DFT results

| crystal | space group | case | functional | remark | result |
|---|---|---|---|---|---|
| Li2PtPoO6 | Pnn2 | - | r2SCAN shifted to the HSE06 gap | - | calculated absorption onset relative to the band gap 0.26 eV; energy at which direct absorption first reaches 10 per micrometre 2.25 eV; α_dir(589 nm) 5.3 per μm; ideal solar cell efficiency η (thickness L = 0.5 μm, direct absorption) 20.7 % |
| Ru (0001)/WC-terminated W2C (110) | - | - | r2SCAN+rVV10 | this method failed its lab check | reversible work per unit area to separate the interface into two free surfaces 4.92 J m⁻²; W_adh (upper limit 2 × metal surface energy) 4.92 J m⁻²; θc 59 deg |
| Ta5Cu4Si4 | I4/m | - | r2SCAN meta-GGA | - | unscreened Drude ħω_p 2.70 eV; lowest unscreened intraband plasma energy over electric-field directions 2.54 eV; lowest plasmon excitation energy 19.95 eV; solar absorptance of an opaque sample 46 %; daylight transmittance of a 10 nm film 24 %; hyperbolic window width 0.00 eV |
| C9H8Br2O | P21/c | - | r2SCAN+rVV10 | - | 2p-projected electron count per C site in the occupied bands 2.7; DOS-weighted average of E − E_VBM over occupied C 2p states -4.65 eV; 1s-projected electron count per H site in the occupied bands 0.6; DOS-weighted average of E − E_VBM over occupied H 1s states -5.59 eV; 2p-projected electron count per O site in the occupied bands 4.7; DOS-weighted average of E − E_VBM over occupied O 2p states -4.02 eV |
| V2CoRh | P4/mmm | - | r2SCAN meta-GGA | - | DOS at the Fermi level 1.01 per eV per atom |
| Sr2CaRuO6 | I4/m | - | DFT (PBEsol) | - | mean density of states in a window of roughly ±0.2 eV centred on EF 0.426 states/eV per atom; DOS spin polarization near EF 81.87 %; maximum atom-resolved spin moment 1.244 μB |
| NiPd5As4 | C2/m | - | r2SCAN meta-GGA | - | average Bader volume of Ni 11.1 Å3; average Bader volume of Pd 16.7 Å3; average Bader volume of As 16.7 Å3 |
| C26H18Se2 | P-1 | at 1 GPa | HSE06+D3(BJ) | - | lowest zone-centre optic mode frequency (negative when imaginary) 35.67 cm⁻¹ |
| Cu6As4S9 | P1 | As vacancy, site 1a at 0.26 0.75 1.0, in the growth that favours it most | r2SCAN with HSE06 band edges | further charges may be stable | charge-state +1 formation energy (EF at the VB maximum) 1.45 eV; charge-state -1 formation energy (EF at the VB maximum) 1.77 eV; charge-state -3 formation energy (EF at the VB maximum) 2.77 eV |
| Ir (001)/Na2O (111) | - | - | r2SCAN+rVV10 with HSE06 band edges | - | electron Schottky barrier 2.59 eV |
| Cu6OF11 | P1 | - | r2SCAN meta-GGA | - | compression modulus 93 GPa |
| Ca2ZnSb2 | Pnma | - | r2SCAN+rVV10 | - | E_hull 0.0 meV/atom; cohesion energy 3.30 eV/atom; ρ 4.67 g/cc; ΔEf with SOC -0.955 eV/atom |
| SrCu4Si2 | I4/mcm | - | r2SCAN meta-GGA | - | average interband ε₂ between 800 and 2500 nm 17 |
| ordered In0.8Ga0.2P | I-4 | - | HSE06 hybrid DFT | without LO-TO splitting | highest phonon wavenumber at q = 0 (without LO–TO splitting) 357 cm⁻¹ |
| YbCrMnP2 | I-4m2 | - | r2SCAN meta-GGA | - | 5d-projected electron count per Yb site in the occupied bands 1.9; 4f-projected electron count per Yb site in the occupied bands 13.7; occupied Yb 4f band center relative to the Fermi level -0.50 eV; 3d-projected electron count per Cr site in the occupied bands 5.1; occupied Cr 3d band center relative to the Fermi level -2.45 eV; 3d-projected electron count per Mn site in the occupied bands 5.7 |
| Rb2ReOCl5 | I4mm | - | r2SCAN+rVV10 | - | ab-plane effective electron mass 4.8 m_0; c-axis electron effective mass 2.6 m_0 |
| Mg3PdO2(BO3)2 | C2/m | - | r2SCAN meta-GGA | - | square root of the per-axis mean-square displacement (MSD) of Mg at 298 K 0.071 Å; square root of the per-axis mean-square displacement (MSD) of Pd at 298 K 0.051 Å; square root of the per-axis mean-square displacement (MSD) of B at 298 K 0.065 Å; square root of the per-axis mean-square displacement (MSD) of O at 298 K 0.071 Å |
| Hf6Ru7Ga16 | Fm-3m | - | r2SCAN meta-GGA | has imaginary modes; without LO-TO splitting | highest phonon wavenumber at q = 0 (without LO–TO splitting) 272 cm⁻¹ |
| CaCuGeO4·H2O | P21/c | - | r2SCAN meta-GGA | - | Ca phonon band center 228 cm⁻¹; Cu phonon band center 218 cm⁻¹; Ge phonon band center 294 cm⁻¹; O phonon band center 444 cm⁻¹; H phonon band center 1670 cm⁻¹ |
| ScHf3Fe4 | R-3m | - | r2SCAN meta-GGA | - | volume-normalized absorption cross section of a small nanosphere in water (400–700 nm) 9.5 μm²/μm³; volume-normalized absorption cross section of a small nanosphere in water (700–1350 nm) 3.3 μm²/μm³ |
| Zn4BeS5 | I-4m2 | - | r2SCAN meta-GGA | - | calculated energy band gap 3.10 eV |
| wurtzite CdS | P63mc | interstitial S (S_i) | r2SCAN+rVV10 with HSE06 band edges | - | (2+/1+) level relative to the valence band maximum 0.20 eV; (2+/1+) level's depth below the conduction band minimum 2.03 eV; (1+/0) level relative to the valence band maximum 0.66 eV; (1+/0) level's depth below the conduction band minimum 1.57 eV |
| CaV2O5 | Pmmn | - | r2SCAN+U | - | square root of the per-axis mean-square displacement (MSD) of Ca at 298 K 0.084 Å; square root of the per-axis mean-square displacement (MSD) of V at 298 K 0.067 Å; square root of the per-axis mean-square displacement (MSD) of O at 298 K 0.089 Å |
| Sc2Se2S | Immm | - | r2SCAN meta-GGA | - | square root of the per-axis mean-square displacement (MSD) of Sc at 0 K 0.047 Å; square root of the per-axis mean-square displacement (MSD) of Se at 0 K 0.041 Å; square root of the per-axis mean-square displacement (MSD) of S at 0 K 0.055 Å |